Calculated properties

Compound; Symmetry; Functional; Remark; Bulk over shear modulus; Longitudinal sound speed [km/s]; Transverse sound speed [km/s]; Mean sound speed [km/s]; Debye temperature [K]; Minimum lattice thermal conductivity [W/(m K)]
Ti-V-Ru compound Ti₃VRu₄; Pmmm; r2SCAN meta-GGA; metallic, and in good metals electrons carry most of the heat; 2.04; 6.62; 3.60; 4.02; 495; 1.3